AsP3 in Pm, T/K = 600 by r2SCAN+rVV10 => phononic part of the thermal conductivity for heat flow along the crystallographic a axis 3.5 W/(m·K), b-axis lattice thermal conductivity 8.2 W/(m·K), phonon thermal conductivity parallel to c 2.3 W/(m·K)
CuZnS2 in R3m by r²SCAN => fraction of daylight transmitted by a 10-nm-thick film 93 %, hyperbolic spectral bandwidth Δ(ħω) 0.00 eV, mean imaginary part of the interband dielectric function from 800 to 2500 nm 9.5